First-principles data

HfTi2Al5 (space group I4/mmm) was studied in r²SCAN, where its bulk modulus equals 118 GPa.
orthorhombic AgSCN (space group Pnnm) was studied in r²SCAN, where its bulk modulus equals 19 GPa.
KTlSi (space group P-6m2) was studied in GAM, where its bulk modulus equals 22 GPa.
Ca3Co4Si4 (space group I-43m) was studied in r²SCAN, where its bulk modulus equals 113 GPa.
CuGaCOCl4 (space group P-1) was studied in r2SCAN+rVV10, where its bulk modulus equals 12 GPa.
Within r2SCAN+rVV10, BaAu2SnSeS3 (space group P1) is found to have a bulk modulus of 34 GPa.
Within PET-OMAD-S (machine-learned potential), Pt5Pb (space group Cmmm) is found to have a bulk modulus of 212 GPa.
Within r²SCAN, tetragonal sodium metaniobate (space group P4/mbm) is found to have a bulk modulus of 147 GPa. In the lab, NaNbO3 (Pbcm) shows a bulk modulus of 157.5 GPa (298 K).